Computed values

1. chalcopyrite P2SnZn, neutral vacant Sn site (VSn), Sn-rich: DFT-r2SCAN (remark: ends as P on Sn's site beside a vacancy of P) variation of the total magnetic moment 0.0 μB
2. Cs2Ni2PdS4 (space group Fmmm, #69): r2SCAN+rVV10 energy separation ΔE to the next valence band 0.02 eV
3. BrI3Rb4 (space group Cmmm, #65): r2SCAN+rVV10 density-of-states mass of conduction electrons 0.35 m_0, effective density of states in the conduction band at room temperature 5.2e+18 cm^-3, energy separation between the two lowest conduction bands 0.71 eV, effective hole mass 3.8 m_0, density of states effective mass of holes 4.0 m_0, valence band effective density of states N_v at room temperature 2e+20 cm^-3
4. hexagonal La2O3 (space group P-3m1, #164): DFT (LDA) wavenumber of the lowest-lying optical phonon at the Brillouin zone centre (negative if imaginary) 108.1 cm⁻¹, one-third of the trace of the high-frequency dielectric tensor 4.901, mean long-wavelength refractive index 2.214, optical birefringence (extraordinary minus ordinary) -0.009; vs measured: electronic permittivity 4 (from refractive index squared), refractive index 2.03 (at 589 nm)
5. Rb2WO4 (space group C2/m), Co on W's site: r2SCAN with HSE06 band edges ε(0/+) − E_v 1.31 eV, E_c − ε(0/+) 4.86 eV, ε(-/0) − E_v 3.26 eV, E_c − ε(-/0) 2.92 eV, ε(2-/-) − E_v 4.79 eV, E_c − ε(2-/-) 1.38 eV
6. HfIr (space group P4/mmm, #123): r2SCAN-L volume 17.4 Å³/atom
7. Nb2PS10 (space group P2_12_12, #18), vacant S site (VS), 4c site (0.17, 0.11, 0.6): DD-RSH-CAM (remark: From another starting structure this defect rearranged the whole cell, so a lower form exists, its energies are upper limits, and its levels may be wrong) ε(0/+) − E_v 0.32 eV, E_c − ε(0/+) 2.69 eV, ε(-/0) − E_v 2.55 eV, E_c − ε(-/0) 0.46 eV
8. La5N4O (space group Immm, #71): DFT-r2SCAN electric field gradient (EFG) V_zz at oxygen nuclei -0.37 ×10²¹ V/m², electric field gradient asymmetry η at the oxygen nucleus 0.55, abs(C_Q) for O 0.231 MHz, maximum oxygen nuclear quadrupole resonance (NQR) frequency 0.066 MHz
9. MoN2Nb (space group P-6m2, #187): TM ΔE_f -0.82 eV/atom
10. La2NiO4 (space group I4/mmm, #139), under uniaxial strain of +4.5% in the [001] direction: DFT-PBEsol (remark: not the ground state; doubtful: two programs disagree under PBEsol) strain-induced change in total energy 10.49 meV/atom
11. BH6Li2N (space group R-3, #148): DFT-r2SCAN electric field gradient (EFG) V_zz at boron nuclei 0.117 ×10²¹ V/m², electric field gradient asymmetry η at the boron nucleus 0.13, abs(C_Q) for B 0.115 MHz, maximum boron nuclear quadrupole resonance (NQR) frequency 0.058 MHz, electric field gradient (EFG) V_zz at nitrogen nuclei -7.26 ×10²¹ V/m², electric field gradient asymmetry η at the nitrogen nucleus 0.85
12. CoNa3O8Tl3 (space group R-3m, #166): DFT-r2SCAN n(Tl 6s) per atom summed over filled states 0.8, centre of gravity of the occupied Tl 6s states with respect to the top of the valence band -5.49 eV, n(Tl 6p) per atom summed over filled states 0.7, centre of gravity of the occupied Tl 6p states with respect to the top of the valence band -3.26 eV, n(Co 3d) per atom summed over filled states 6.9, centre of gravity of the occupied Co 3d states with respect to the top of the valence band -2.65 eV